Simulation summary

Formula	Space group	Functional	Result
ZrHf2Sc9	P4/mmm	DFT-r2SCAN	density of states at the Fermi level with spin-orbit coupling 1.07 per eV per atom; SOC-corrected cohesive energy 4.37 eV/atom
Cs2BaUSe4	P2/m	r²SCAN+rVV10	net spin moment 0.25 μ_B/atom
Cs3Sb	P6_3/mmc	r²SCAN+rVV10 shifted to the HSE06 gap	calculated onset–gap separation (E_onset − E_gap) 0.34 eV; threshold energy for direct absorption of 10 per micrometer 1.45 eV; α_dir(589 nm) 15 per μm; η_max of an ideal 0.5 μm thick solar cell (direct transitions only) 14.2 %
Au3PtLa4	Pmm2	DFT-r2SCAN	absorption cross section per unit volume of a small sphere in water from 400 to 700 nm 27 μm²/μm³; absorption cross section per unit volume of a small sphere in water from 700 to 1350 nm 6.4 μm²/μm³